Calculated properties

Calculations on NiCr2Te4 (Fd-3m) with DFT (r2SCAN) yield a magnetisation μ0M of 0.34 T and an electron spin polarisation at εF of 51 %.

With hybrid DFT (HSE06), we obtain for BeSnP2 (I-42d) a calculated band gap Eg of 1.6 eV.